Simulation summary

vdW-DF-cx run on AgZnGaSe3 (Cm) (remark: doubtful: it includes the strain energy of another functional's geometry) finished: energy of formation = -0.45 eV/atom
r²SCAN+SOC run on ordered HgSe0.8S0.2 (R3m), n-type conduction (remark: The undoped crystal's own electrons and holes change the coefficient by 10 μV/K or more up to 10¹⁸ per cm³ at 300 K, up to 10¹⁹ at 600 K and up to 10¹⁹ at 900 K, and the second set's often at heavier doping and lower temperature too. Those values hang on the overlap, and on giving electrons and holes the same relaxation time. r2SCAN can close a real gap) finished: Seebeck coefficient at 300 K (doping 1e+18 per cm³) = -76 μV/K, Seebeck coefficient at 300 K (doping 1e+19 per cm³) = -84 μV/K, Seebeck coefficient at 300 K (doping 1e+20 per cm³) = -23 μV/K
r²SCAN+rVV10 shifted to the HSE06 gap run on La2GeBr2 (P-3m1) finished: calculated onset above band gap = 0.13 eV, onset of direct absorption at 10 per μm = 0.93 eV, direct absorption at 589 nm = 23 per μm, efficiency of an ideal solar cell 0.5 μm thick by direct absorption = 19.8 %
DFT (r2SCAN) run on ScNi4P3 (P4/mmm) finished: energy of formation = -0.83 eV/atom